Simulation summary

formula	space group	system	method	result
V3N	P-6m2	constrained to the Mn3N lattice	PBEsol+DMFT	electronic specific heat coefficient 13.848 mJ/(mol K²)
TaSe	R-3m	-	r²SCAN+rVV10	hull distance 62 meV atom⁻¹; cohesive energy E_c 6.21 eV per atom; density of states at the Fermi level 0.34 per eV per atom; unrenormalized Sommerfeld coefficient γ_0 1.60 mJ/(mol K²); density 10.27 g/cm^3; energy of formation including the spin-orbit interaction -0.695 eV per atom
RuCa3O6	R-3	-	DFT-r2SCAN	hull distance 10 meV atom⁻¹; cohesive energy E_c 5.37 eV per atom; density of states at the Fermi level 0.48 per eV per atom; unrenormalized Sommerfeld coefficient γ_0 11.4 mJ/(mol K²); density 3.86 g/cm^3
Zr5Bi	Cmmm	-	DFT-r2SCAN	hull distance 54 meV atom⁻¹; cohesive energy E_c 5.28 eV per atom; density of states at the Fermi level 0.99 per eV per atom; unrenormalized Sommerfeld coefficient γ_0 13.98 mJ/(mol K²); density 7.89 g/cm^3; energy of formation including the spin-orbit interaction -0.142 eV per atom
BiGa6In12	P-1	-	DFT-r2SCAN	cohesive energy E_c 2.49 eV per atom; density of states at the Fermi level 0.40 per eV per atom; unrenormalized Sommerfeld coefficient γ_0 18.1 mJ/(mol K²); density 6.94 g/cm^3; energy of formation including the spin-orbit interaction 0.042 eV per atom
MnCoB3	Cmcm	-	r²SCAN, harmonic	DFT (r2SCAN) vibrational entropy at T = 298 K 69.5 J/(mol K); largest vibrational wavenumber at the Brillouin-zone centre (r2SCAN, LO shift omitted) 878 cm^-1; wavenumber of the largest imaginary mode at the r²SCAN level (written as negative, 0 if absent) 0 cm^-1; r2SCAN frequency of the lowest optical mode at Γ (negative values denote imaginary frequencies) 164 cm^-1; avg. phonon freq. (DFT, r2SCAN) 459 cm^-1; r2SCAN zero-point vibrational energy 85.4 meV atom⁻¹
Ca3Zn8Ga	R3m	-	DFT-r2SCAN	hull distance 124 meV atom⁻¹; cohesive energy E_c 1.95 eV per atom; density of states at the Fermi level 0.38 per eV per atom; unrenormalized Sommerfeld coefficient γ_0 10.8 mJ/(mol K²); density 5.30 g/cm^3
Ru3CoY2	R-3m	-	DFT-r2SCAN	hull distance 12 meV atom⁻¹; cohesive energy E_c 5.57 eV per atom; density of states at the Fermi level 0.66 per eV per atom; unrenormalized Sommerfeld coefficient γ_0 9.42 mJ/(mol K²); density 8.72 g/cm^3